Computed values

crystal & symmetry & system & method & remark & result \\
\hline
O$_2$Sn$_3$Sr$_9$ & P$\bar{3}$m1 & (0001) surface, top layer Sr$_3$Sn, then O, Sr$_3$Sn and O & r²SCAN & - & γ$_{surf}$ 0.74 J m-2 \\
Ba$_3$NSe & C2/c & - & r2SCAN+rVV10 & - & principal component of the electric field gradient at the nitrogen site -1.15 ×10²¹ V/m²; (V$_{xx}$ − V$_{yy}$)/V$_{zz}$ at the N site 0.42; modulus of the nitrogen nuclear quadrupole coupling e²Qq/h 0.568 MHz; highest nuclear quadrupole resonance frequency of nitrogen 0.486 MHz \\
CaF$_8$Li$_2$Pa & I$\bar{4}$ & - & r²SCAN & - & nearest-neighbour bond length d(Li–F) 1.88 Å; nearest-neighbour bond length d(Pa–F) 2.28 Å; nearest-neighbour bond length d(Ca–F) 2.33 Å \\
Pt$_2$S$_6$Si & P$\bar{3}$1m & temperature: 300 & Boltzmann equation in the hybrid HSE06+D3 & - & average lattice thermal conductivity at 300 K from the Boltzmann transport equation (HSE06) 48.25 W m⁻¹ K⁻¹; κ$_L$ along the lowest-κ direction at 300 K (HSE06, BTE) 5.97 W m⁻¹ K⁻¹; κ$_L$ anisotropy (max/min) at 300 K from the HSE06 phonon BTE 11.62; mean ratio of phonon linewidth to phonon frequency at 300 K from the Boltzmann equation with HSE06 force constants 0.27 %; relative coherence contribution to the lattice thermal conductivity at 300 K (BTE, HSE06) 0.19 % \\
Ca$_2$O$_6$TaTi & P2$_1$/m & - & HSE & - & max abs(m) in Ti atomic spheres 0.67 μ_B \\
Pd3AuBi & P21/m & - & r²SCAN & - & elastic constant C$_{11}$ 163 GPa; elastic constant C$_{12}$ 116 GPa; elastic constant C$_{13}$ 129 GPa; elastic constant C$_{22}$ 208 GPa; elastic constant C$_{23}$ 111 GPa; elastic constant C$_{33}$ 175 GPa \\
InLaPt$_4$ & F$\bar{4}$3m & - & r²SCAN & - & average Bader charge of La 1.63 e; average Bader charge of Pt -0.58 e; average Bader charge of In 0.67 e \\
AsF$_5$K$_2$ & I4mm & - & PET-MAD-S 1.6 (machine-learned potential) & - & incompressibility 23 GPa \\
BRbSe$_3$ & P2$_1$/c & - & r2SCAN+rVV10 & - & elastic constant C$_{46}$ -0.1 GPa \\
C$_2$HfN$_4$ & R$\bar{3}$ & - & r²SCAN & - & formation energy from the elements -0.55 eV per atom \\
NbWSSe3 & Pmn21 & - & rVV10 & without LO-TO splitting & ω$_{max}$(Γ) 358 cm⁻¹ \\
Ca$_2$N$_3$V & C2/c & mobile electrons & r2SCAN with spin–orbit coupling & - & Seebeck coefficient (1e+18 cm⁻³ doping, 300 K) -660 μV/K; Seebeck coefficient (1e+19 cm⁻³ doping, 300 K) -462 μV/K; Seebeck coefficient (1e+20 cm⁻³ doping, 300 K) -264 μV/K; Seebeck coefficient (1e+21 cm⁻³ doping, 300 K) -80 μV/K \\
Ca11Sb10 & I4/mmm & 121Sb Mössbauer spectrum & r2SCAN+rVV10 & - & average Mössbauer isomer shift (IS) referenced to InSb 0.28 mm/s \\
HfK$_2$S$_4$Sn & P2/m & - & r2SCAN+rVV10 & - & electron density-of-states effective mass 1.5 m₀; electron effective density of states (Nc) at 300 K 4.4e+19 cm^-3; energy distance from the lowest conduction band to the next 1.49 eV; effective mass of a hole (m*$_h$) 0.35 m₀; hole DOS mass m$_{dh}$ 0.48 m₀; VB effective density of states at 300 K 8.3e+18 cm^-3 \\
Ca$_2$GeS$_4$ & P2$_1$ & - & r²SCAN & - & conduction-band effective mass 0.97 m₀ \\
Al$_2$InN$_3$ & Cc & - & r²SCAN & - & average phonon frequency of the In atoms 169 cm⁻¹; average phonon frequency of the Al atoms 424 cm⁻¹; average phonon frequency of the N atoms 585 cm⁻¹ \\